DFT results

HSE gives a (10-12)-oriented surface of LaSiO3F (P-62c) (outermost layer F, subsurface SiO2, from the bulk band edges) a surface ionization potential (IP) of 8.14 eV.

LDA predicts that Rb3TeF (Pm-3m) (+2% biaxial strain in the (001) plane) has a lowest optical phonon frequency at Γ (imaginary shown as negative) of 46.11 cm-1.

r²SCAN predicts that Sc4Co3Pt (R-3m) has an imaginary part of the interband dielectric function at 0.5 eV of 6.5, an imaginary part of the interband dielectric function at 0.75 eV of 6.2, an imaginary part of the interband dielectric function at 1 eV of 12, an imaginary part of the interband dielectric function at 1.25 eV of 17, an imaginary part of the interband dielectric function at 1.5 eV of 17 and an imaginary part of the interband dielectric function at 2 eV of 20.

r²SCAN gives H as an interstitial at the interface of Pd(001) on GaN(0001) (1.42×10¹⁴ per cm²) (remark: the reference site may not be converged; a lone dopant may differ; an idealized interface; this method failed its lab check on Si and Ge) a dopant energy at the interface relative to that in bulk GaN of -2.50 eV, a ΔE_seg (bulk Pd → interface) of -0.13 eV and an E(solute in Pd) − E(solute in GaN) of -2.37 eV.

MN12-SX gives Y3PSb2 (I4/mmm) a D(E) averaged from about 0.4 eV below to about 0.4 eV above E_F of 0.073 states/eV per atom.

LDA predicts that VPd3 (P6_3/mmc) (remark: doubtful: it includes the strain energy of another functional's geometry) has a formation enthalpy of -0.25 eV per atom.

r²SCAN gives Y4NiAl12 (Im-3m) a cell volume per atom of 18.4 Å3/atom.

r²SCAN gives Yb3Ge5/c-BN (001) an interface energy E_int of 3.99 J/m^2.

r²SCAN predicts that Mg4NiBi (C2/c) has a calculated E_gap with SO coupling of 0.00 eV.

HSE predicts that BeO (P42/mnm) (-1% biaxial strain in the (110) plane) has a calculated minimum vertical band gap of 9.221 eV. In experiments on unstrained BeO (wurtzite, P63mc), the band gap is 10.63 eV (77 K, direct).

r2SCAN+U gives spinel HgCr2O4 a modulus of rigidity of 51.7 GPa, an elastic modulus of 141 GPa, a Poisson ratio (ν) of 0.37, a ρ of 7.44 g/cm³, a bulk modulus (K) of 180 GPa and a universal anisotropy factor A_U of 0.67. When it is measured, the density is 7.54 g/cm³ (cubic F).

r²SCAN gives Ti2NiAg (P4/mmm) a cell volume per atom of 15.0 Å3/atom.

r2SCAN + spin-orbit coupling predicts that CoRh4ZnGa2 (P4/mmm) has a spin part of the magnetisation of 0.36 T.

r²SCAN gives AgAu4In (Cmmm) an imaginary part of the interband dielectric function at 3 eV of 5.6 and an imaginary part of the interband dielectric function at 5 eV of 4.7.

r²SCAN predicts that BaSrCo4O8 (P-3) (+1.5% uniaxial strain along [0001]) has a maximum spin magnetic moment on a single atom of 2.549 μB.

GGA-PBEsol gives Ag2AsS3 (Imm2) (-4.5% (100) biaxial strain) a longest As bond length in the first coordination shell of 2.399 Å and a relative change in the (100) interplanar spacing of 3.207 %.